Simulation summary

We ran SOGGA on Mo$_{4}$TiSc (F$\bar{4}$3m) and found that its volume is 16.9 Å³/atom.
We ran r²SCAN on Fe$_{2}$NbLiP$_{2}$ (P2$_{1}$/m) and found that its volume is 13.0 Å³/atom.
When Pd2Tl3 (P-3m1) (-1.6% biaxial strain in the (10-10) plane) is calculated with TM, the volume is 21.3 Å³/atom.
When IrGaSr$_{3}$O$_{7}$ (Cm) is calculated with r²SCAN, the volume is 13.2 Å³/atom.